First-principles data

Q: What does PET-OMAD-S (machine-learned potential) give for hexagonal lanthanum oxysulfide (La2O2S)?
A: The absolute entropy at 298.15 K is 145.65 J/(mol K).

Q: What does DFT-PBEsol give for delafossite copper indium oxide (CuInO2) in R-3m?
A: The absolute entropy at 298.15 K is 97.24 J/(mol K).

Q: What does DFT-PBEsol give for InAlN2 in P3m1?
A: The absolute entropy at 298.15 K is 67.80 J/(mol K).

Q: What does PET-OMAD-S (machine-learned potential) give for TaMo2 in I4/mmm?
A: The absolute entropy at 298.15 K is 92.46 J/(mol K).